Calculations on WHfMoO6 [P1] with HSE06 (remark: not the ground state) yield a magnetic moment of 2.00 μB/formula unit.
Calculations on MgMnSiO4 [Pnma] with r2SCAN+rVV10 yield a total spin moment per formula unit of 0.00 μB.
With HSE06, we obtain for orthorhombic lanthanum rhodate a total magnetic moment of 0.00 μB/formula unit.
Calculations on GaCo2YSr2O7 [Ima2] with r2SCAN+U yield a M_tot per f.u. of 0.00 μB.
With r²SCAN, we obtain for Ga2CuAsSe2 [I-4m2] a net moment of 0.00 μB/formula unit.
With LDA, we obtain for Hg2Ta3Ti4B12 [P-3m1] a net moment of 0.00 μB/formula unit.
Calculations on In2BeMg3Li2Te8 [C2] with r2SCAN+rVV10 yield a net magnetic moment of 0.00 μB/formula unit.
With r2SCAN+U, we obtain for Cs3Li2PuCl9 [P-3m1] a net magnetic moment of 4.00 μB per formula unit.
With r²SCAN, we obtain for Ni3Te2 [P21/m] a total spin moment per formula unit of 0.00 μB.
Calculations on PtOs3Ta2Mg2 [P42/mcm] with GGA-PBE yield a net magnetic moment of 0.00 μB per formula unit.
Calculations on NiPrON [Pmmm] with r²SCAN (remark: another spin order may be lower) yield a net moment of 1.73 μB/formula unit.
With r²SCAN, we obtain for cubic Rh2CuO4 a total spin moment of 1.00 μB per formula unit.
Calculations on Ni2CoFe [Pmm2] with vdW-DF (remark: another spin order may be lower) yield a net moment of 5.69 μB/formula unit.
Calculations on Pd2W [Immm] with r²SCAN yield a magnetic moment of 0.00 μB/formula unit.
Calculations on GeSbAsSe5 [C2] with r2SCAN+rVV10 yield a magnetic moment of 0.00 μB/formula unit.
Calculations on thallium(I) tungstate [P-1] with r2SCAN+U yield a total spin moment of 0.00 μB per formula unit.
With r²SCAN, we obtain for Ga2Cr3TaC2 [P3m1] a net moment of 1.47 μB/formula unit.
Calculations on Co4Rh [R-3m] with r2SCAN+rVV10 (remark: another spin order may be lower) yield a magnetic moment of 8.22 μB per formula unit.
With HSE06+D3, we obtain for Zn4Se2I3Br [C2] a magnetic moment per formula unit of 0.00 μB.
With r²SCAN, we obtain for ThMnCoGe2 [I-4m2] a magnetic moment per formula unit of 4.72 μB.
Calculations on VPdSe4 [R-3m] with r²SCAN (remark: the magnetic order is undecided) yield a net moment per formula unit of 1.12 μB.
With GGA-PBEsol, we obtain for W2TiCr2N5 [P3m1] (remark: another spin order may be lower) a magnetic moment per formula unit of 0.57 μB.
Calculations on HgCs2IBr3 [P21/m] with HSEsol yield a total spin moment of 0.00 μB per formula unit.
Calculations on Pt2Co3Fe [P2/m] with WC (remark: another spin order may be lower) yield a total magnetization of 8.39 μB per formula unit.